1. Si4TaTi2Zr [No. 47]: DFT-LDA unit-cell volume (Z = 1) 120.4 Å³
2. Fe8Hf3Nb [No. 156]: r²SCAN unit cell volume 172.2 Å³, number of formula units Z 1
3. LaRhSi [No. 198]: r2SCAN+D3(BJ)+SOC volume of the conventional unit cell 257.2 Å³, number of formula units Z 4
4. HfTiO4 [C2/m]: GGA-PBEsol cell volume V (24 atoms) 301.0 Å³
5. Ga5La4Sc [No. 123]: r²SCAN unit cell volume 250.5 Å³, number of atoms in the cell 10
6. Cr6Si6Y [No. 38]: r²SCAN conventional cell volume (26 atoms) 367.1 Å³
7. Ga2In8Mg [No. 65]: r²SCAN cell volume V (Z = 2) 546.0 Å³, volume per atom 24.82 Å³
8. Ni12Pt2Si7 [No. 174]: r²SCAN unit-cell volume (63 atoms) 724.5 Å³, volume per atom 11.50 Å³